Calculated properties

- corundum (alumina), Zr–C complex (Zr_{Al}–C_{Al}): r²SCAN (remark: C_Al–Zr_Al(-2) has rearranged away from the named sites; the host may rearrange around C_Al–Zr_Al(-2)) metastable charge-state transition level (-/2-) referenced to the VBM 4.71 eV
- monoclinic hafnium oxide, interstitial Li: PBE0 (remark: some electrons of Li_i(-1) may be the host's own) metastable charge-state transition level (0/-) referenced to the VBM 5.81 eV